Q: What does Boltzmann equation in r2SCAN+U, with Cu's mass set to 16 give for tetragonal Cr2CuO4 in I4_1/amd (temperature: 300, mass of: Cu, mass: 16.0) (remark: without scattering by spins)?
A: The lattice thermal conductivity along the b axis at 300 K (BTE, r2SCAN+U) with the atomic mass of one element modified is 11.79 W/mK and the phonon thermal conductivity in the c direction at 300 K from the BTE with r2SCAN+U force constants and an artificial mass for one element is 10.11 W/mK.